Computed values

CrTi2Te6 (chromium titanium telluride) in P-3m1, #164 by HSE06 => calculated bandgap energy 0.00 eV
SrSiF6 in R-3m, #166 by r²SCAN => calculated bandgap energy 8.69 eV
intermetallic BaCu8Zn4 in I4/mmm, #139 by r²SCAN => imaginary dielectric function ε2 (interband only) at 0.5 eV 58, imaginary dielectric function ε2 (interband only) at 0.75 eV 41, imaginary dielectric function ε2 (interband only) at 1 eV 47, imaginary dielectric function ε2 (interband only) at 1.25 eV 37, imaginary dielectric function ε2 (interband only) at 1.5 eV 27, imaginary dielectric function ε2 (interband only) at 2 eV 12
B2 TiCo in Pm-3m, #221 by r²SCAN => intraband plasma frequency 4.71 eV, square root of the mean-square Fermi velocity 4.44 ×10⁵ m/s, product of resistivity and mean free path 10.1 ×10⁻¹⁶ Ω m², spin polarisation of the current 59 %